{"formula": "zinc-blende HgSe", "sg": "F-43m", "xc": "PBEsol", "unit cell volume [Å³]": 232.2, "number of formula units Z": 4, "volume per atom [Å³]": 29.02}
{"formula": "monoclinic SrSnTe2", "sg": "Cm, #8", "xc": "r²SCAN", "volume of the unit cell [Å³]": 289.7, "number of formula units Z": 2, "volume per atom [Å³]": 36.21}
{"formula": "CaAg2SiSe2S2", "sg": "C2", "xc": "HISS", "unit cell volume [Å³]": 368.6, "number of atoms in the cell": 16, "volume per atom [Å³]": 23.04}
{"formula": "wurtzite boron phosphide", "sg": "P63mc, #186", "xc": "MACE-MPA-0 (machine-learned potential)", "unit cell volume [Å³]": 47.13, "number of formula units Z": 2}
{"formula": "trigonal SnMo2S2Se4", "sg": "P3m1, #156", "xc": "r²SCAN+rVV10", "volume of the conventional unit cell (9 atoms) [Å³]": 193.0, "volume per atom [Å³]": 21.44}
{"formula": "cubic Sr2NiSbO6", "sg": "Fm-3m, #225", "xc": "r²SCAN", "unit cell volume [Å³]": 480.0, "number of atoms in the cell": 40, "volume per atom [Å³]": 12.00}
{"formula": "rhombohedral KYS2", "sg": "R-3m, #166", "xc": "PBEsol", "unit-cell volume (hexagonal axes, 12 atoms) [Å³]": 300.4}
{"formula": "orthorhombic Sc3RuC4", "sg": "Immm, #71", "xc": "r²SCAN", "cell volume V [Å³]": 184.0, "number of formula units Z": 2, "volume per atom [Å³]": 11.50}
{"formula": "orthorhombic CdZnSeTe", "sg": "Pmm2, #25", "xc": "r²SCAN+D3(BJ)-ATM", "volume of the unit cell [Å³]": 113.0, "number of formula units Z": 1}
{"formula": "orthorhombic K2Na(BF4)3", "sg": "P212121, #19", "xc": "r²SCAN+rVV10", "volume of the unit cell (72 atoms) [Å³]": 1073}
{"formula": "orthorhombic KRuIr3As4", "sg": "Pma2, #28", "xc": "r²SCAN", "volume of the conventional unit cell [Å³]": 442.4, "number of atoms in the cell": 18, "volume per atom [Å³]": 24.58}
{"formula": "orthorhombic Na2CrTe2", "sg": "Immm, #71", "xc": "r²SCAN", "cell volume V [Å³]": 339.5, "number of formula units Z": 2}
{"formula": "AgIrS2", "sg": "R-3m", "xc": "vdW-DF3-opt1", "unit cell volume (hexagonal axes, 12 atoms) [Å³]": 205.6, "volume per atom [Å³]": 17.13}
{"formula": "monoclinic Fr3CuAg2Bi2", "sg": "C2/m, #12", "xc": "r²SCAN", "unit cell volume [Å³]": 637.8, "number of formula units Z": 2}
{"formula": "monoclinic RbTlFeCrVO5(PO4)", "sg": "C2/m, #12", "xc": "r²SCAN+U", "cell volume V [Å³]": 929.4, "number of formula units Z": 4}
{"formula": "Ag2O", "sg": "Fm-3m", "xc": "r²SCAN", "cell volume V [Å³]": 185.9, "number of formula units Z": 4, "volume per atom [Å³]": 15.49}